Within r²SCAN+U, Co1 O6 Pr2 Pt1 (No. 14) is found to have an electrons per atom (filled shells, O 2p) of 4.9 and a band centre from the valence band top (filled shells, O 2p) of -3.19 eV.
Within LAK, Ba1 Be2 P2 (No. 139) is found to have an energy of formation of -0.79 eV per atom.